First-principles data

According to rev-vdW-DF2, SiGeS2 in C2 has a unit cell volume (8 atoms) of 200.4 Å³.